Calculated properties

NiAs-type IrSn by PBE → unit cell volume 79.74 Å³, number of formula units Z 2, volume per atom 19.93 Å³
HfPt2 (I4/mmm) by r2SCAN → unit cell volume 103.0 Å³, number of atoms in the cell 6, volume per atom 17.17 Å³
Cs2Al2As2S (C2/m) by rMS-RPBEl → unit cell volume (14 atoms) 443.5 Å³
SnGe3Pb6 (R3m) by LDA → unit cell volume (hexagonal axes, 30 atoms) 961.4 Å³